At the GFN1-xTB (tight binding) level, 2H-silicon shows a volume of the unit cell (4 atoms) of 88.11 Å³.

According to r2SCAN, orthorhombic ordered Ba0.25Ca0.75Se (Imma) has a volume of the unit cell (32 atoms) of 933.0 Å³.

According to r2SCAN, orthorhombic PdNa2ClBr3 (Amm2) has a volume of the unit cell (Z = 2) of 378.8 Å³.

According to r2SCAN, tetragonal InCs3H6 (I4/m) has a volume of the unit cell of 2127 Å³ and a number of formula units Z of 10.

According to r2SCAN, trigonal Co20CsAs6 (P-3m1) has a volume of the unit cell (Z = 1) of 369.1 Å³.

According to r2SCAN, orthorhombic Ga5Ti3Ba (Pmm2) has a volume of the unit cell (Z = 8) of 1445 Å³.

According to rev-vdW-DF2, 2H-tungsten disulfide (P63/mmc) has a volume of the unit cell of 108.2 Å³, a number of formula units Z of 2 and a volume per atom of 18.03 Å³.

According to PET-OMAD-S (machine-learned potential), hexagonal ScBaGeH (P-6m2) has a volume of the unit cell of 88.43 Å³ and a number of formula units Z of 1.

At the r2SCAN level, monoclinic Zr3GaS3 (P21/m) shows a volume of the unit cell (14 atoms) of 297.2 Å³.

At the AM05 level, monoclinic Bi2RbNaS4 (C2) shows a volume of the unit cell of 461.9 Å³ and a number of formula units Z of 2.

According to WC, BaSrZr2O6 (Amm2) has a volume of the unit cell of 288.5 Å³ and a number of formula units Z of 2.

According to HSE06, monoclinic Ga2InBP4 (Pm) has a volume of the unit cell of 152.1 Å³ and a number of formula units Z of 1.

According to r2SCAN, cubic Mo2Ta (Fd-3m) has a volume of the unit cell (Z = 8) of 407.9 Å³.

According to r2SCAN+rVV10, monoclinic Bi3PrSe6 (P21/m) has a volume of the unit cell (20 atoms) of 561.8 Å³.

At the r2SCAN level, orthorhombic Sn3Ta13 (Amm2) shows a volume of the unit cell of 597.8 Å³, a number of formula units Z of 2 and a volume per atom of 18.68 Å³.

At the PET-OMat-S (machine-learned potential) level, hexagonal Ba3As2Sb (P-62m) shows a volume of the unit cell (12 atoms) of 474.5 Å³ and a volume per atom of 39.54 Å³.

At the SCAN level, KMgBi (P4/nmm) shows a volume of the unit cell of 201.4 Å³ and a number of atoms in the cell of 6.

At the r2SCAN level, rhombohedral W4V (R-3m) shows a volume of the unit cell (hexagonal axes, Z = 3) of 230.5 Å³.

At the MACE-MPA-0 (machine-learned potential) level, monoclinic Pd2Co3Ni2 (C2/m) shows a volume of the unit cell of 173.3 Å³ and a number of formula units Z of 2.

According to r2SCAN, Heusler MnCo2Ge has a volume of the unit cell (Z = 4) of 183.8 Å³.

At the MACE-MPA-0 (machine-learned potential) level, Ba4SrZr5O15 (Cmmm) shows a volume of the unit cell of 764.6 Å³ and a number of atoms in the cell of 50.

At the PET-OMat-S (machine-learned potential) level, Au2Sn3Pb (Pn-3m) shows a volume of the unit cell (12 atoms) of 323.7 Å³.

According to MACE-MPA-0+D3(BJ) (machine-learned potential), monoclinic ordered AlP0.25As0.75 (Cm) has a volume of the unit cell of 355.1 Å³ and a number of atoms in the cell of 16.

According to r2SCAN, tetragonal LiSbO2 (P4/nmm) has a volume of the unit cell of 105.4 Å³ and a number of atoms in the cell of 8.

At the GFN1-xTB (tight binding) level, In3AlGaP5 (Cm) shows a volume of the unit cell (20 atoms) of 485.0 Å³.

At the LDA level, monoclinic ordered GeS1.5Se0.5 (Pm) shows a volume of the unit cell of 116.0 Å³ and a number of atoms in the cell of 6.

At the PET-MAD-S 1.6 (machine-learned potential) level, trigonal RhNaRb2I6 (P-3m1) shows a volume of the unit cell of 411.2 Å³ and a number of atoms in the cell of 10.

At the r2SCAN level, MgCdS2 (R3m) shows a volume of the unit cell (hexagonal axes, 12 atoms) of 287.8 Å³.

At the PBEsol level, rhombohedral PbZrCaSrO6 (R3) shows a volume of the unit cell (hexagonal axes) of 417.8 Å³ and a number of atoms in the cell of 30.

According to r2SCAN+rVV10, triclinic NiGd6Cl10 (P-1) has a volume of the unit cell (17 atoms) of 465.3 Å³ and a volume per atom of 27.37 Å³.

At the PBEsol level, NiZn3 (I4/mmm) shows a volume of the unit cell of 99.77 Å³ and a number of formula units Z of 2.

According to PET-OMat-S (machine-learned potential), monoclinic Cu4PtPd5 (P2/m) has a volume of the unit cell of 140.9 Å³ and a number of atoms in the cell of 10.